Computed values

r2SCAN+U run on orthorhombic holmium chromite finished: separation of the two highest valence bands in the VBM spin channel = 0.00 eV